Computed values

With r2SCAN+U, we obtain for trigonal Ag2FeKO8V2 (space group #147) a 298 K rms displacement ⟨u_c²⟩^(1/2) of potassium atoms of 0.121 Å, a u_rms,⊥c(K, 298 K) of 0.174 Å, a 298 K rms displacement ⟨u_c²⟩^(1/2) of silver atoms of 0.131 Å, a u_rms,⊥c(Ag, 298 K) of 0.113 Å, a 298 K rms displacement ⟨u_c²⟩^(1/2) of iron atoms of 0.103 Å and a u_rms,⊥c(Fe, 298 K) of 0.077 Å.

With r2SCAN+U, we obtain for rhombohedral C4CaNi3O12 (space group #155) a 298 K rms displacement ⟨u_c²⟩^(1/2) of calcium atoms of 0.092 Å, a u_rms,⊥c(Ca, 298 K) of 0.092 Å, a 298 K rms displacement ⟨u_c²⟩^(1/2) of nickel atoms of 0.085 Å, a u_rms,⊥c(Ni, 298 K) of 0.070 Å, a 298 K rms displacement ⟨u_c²⟩^(1/2) of carbon atoms of 0.088 Å and a u_rms,⊥c(C, 298 K) of 0.074 Å.

Calculations on orthorhombic RhSiY (space group #62) with DFT (r2SCAN) yield a root-mean-square displacement of yttrium atoms along a at 298 K of 0.073 Å, an rms displacement of Y along the b axis at 298 K of 0.078 Å, a 298 K rms displacement ⟨u_c²⟩^(1/2) of yttrium atoms of 0.075 Å, a root-mean-square displacement of rhodium atoms along a at 298 K of 0.073 Å, an rms displacement of Rh along the b axis at 298 K of 0.070 Å and a 298 K rms displacement ⟨u_c²⟩^(1/2) of rhodium atoms of 0.078 Å.

With r2SCAN+U, we obtain for tetragonal Ni(VO)2(PO4)2·4H2O (space group #87) a 298 K rms displacement ⟨u_c²⟩^(1/2) of nickel atoms of 0.080 Å, a u_rms,⊥c(Ni, 298 K) of 0.111 Å, a 298 K rms displacement ⟨u_c²⟩^(1/2) of vanadium atoms of 0.076 Å, a u_rms,⊥c(V, 298 K) of 0.068 Å, a 298 K rms displacement ⟨u_c²⟩^(1/2) of hydrogen atoms of 0.161 Å and a u_rms,⊥c(H, 298 K) of 0.182 Å.